First-principles data

crystal  symmetry  functional  result
Si  Ia-3  LDA  conventional cell volume (16 atoms) 282.5 Å³
BaCaSn2O6  Amm2, No. 38  GGA-PBEsol  cell volume V (20 atoms) 272.5 Å³; volume per atom 13.62 Å³
spinel CdO$_{4}$Rh$_{2}$  -  SevenNet-l3i5 (machine-learned potential)  volume of the conventional unit cell 712.0 Å³; number of formula units Z 8
triclinic C$_{8}$CoEu$_{6}$Fe  P-1, #2  PET-OMat-S (machine-learned potential)  conventional cell volume (16 atoms) 263.6 Å³; volume per atom 16.47 Å³
Ca5Zn6  Cmmm  r²SCAN  unit cell volume (Z = 2) 548.9 Å³
orthorhombic BrCsI$_{2}$Sn  Pmmm, #47  r²SCAN  volume of the unit cell 221.3 Å³; number of atoms in the cell 5; volume per atom 44.27 Å³
cubic Cs$_{2}$H$_{6}$LuNa  Fm-3m, #225  r²SCAN  unit cell volume 762.8 Å³; number of formula units Z 4
hexagonal barium platinate  P6$_{3}$/mmc, #194  PET-OMAD-S (machine-learned potential)  unit cell volume 150.9 Å³; number of atoms in the cell 10
orthorhombic InScY$_{2}$  Cmcm, #63  r²SCAN  cell volume 435.4 Å³; number of atoms in the cell 16
tetragonal calcium tungsten oxide  I4$_{1}$/a, #88  GGA-PBEsol  unit cell volume (24 atoms) 308.3 Å³; volume per atom 12.84 Å³
cubic Be$_{3}$Te$_{4}$Zn  P-43m, #215  HSE  conventional cell volume (Z = 1) 191.6 Å³
tetragonal BCoLa  P4/nmm, #129  r2SCAN+rVV10  cell volume 106.5 Å³; number of formula units Z 2
monoclinic AuRbSe$_{3}$  C2/c, #15  r²SCAN  volume of the unit cell (Z = 4) 625.2 Å³
monoclinic hafnium tritelluride  P2$_{1}$/m, #11  HSE06+D3(BJ)  volume of the unit cell 214.0 Å³; number of atoms in the cell 8
rhombohedral AlInSe$_{3}$  R3c, #161  GGA-PBEsol  unit cell volume (hexagonal axes) 678.7 Å³; number of atoms in the cell 30
chalcopyrite silver aluminium telluride  -  r2SCAN+rVV10  unit cell volume (Z = 4) 484.6 Å³
CsCl-type cesium auride  Pm-3m, #221  GGA-PBE  unit-cell volume 84.10 Å³; number of formula units Z 1
hexagonal GaSiZr  P-6m2, #187  HSE  unit cell volume 51.28 Å³; number of formula units Z 1
cubic Ag$_{3}$NaSe$_{4}$Sn  P-43m, #215  r²SCAN  unit cell volume 270.2 Å³; number of formula units Z 1
tetragonal Co$_{6}$TaTi  P4/mmm, #123  r2SCAN+rVV10  unit-cell volume (Z = 1) 90.59 Å³; volume per atom 11.32 Å³
hexagonal CGeTaZr  P-6m2, #187  r2SCAN+SOC  cell volume V (8 atoms) 121.7 Å³; volume per atom 15.22 Å³
triclinic Eu$_{5}$FO$_{12}$Si$_{3}$  P-1, #2  r²SCAN  unit-cell volume (42 atoms) 561.1 Å³
monoclinic BCV$_{3}$  P2$_{1}$/m, #11  r²SCAN  cell volume V 101.0 Å³; number of formula units Z 2
wurtzite gallium(III) phosphide  P6$_{3}$mc, #186  CHGNet 0.3.0 (machine-learned potential)  unit cell volume (4 atoms) 83.28 Å³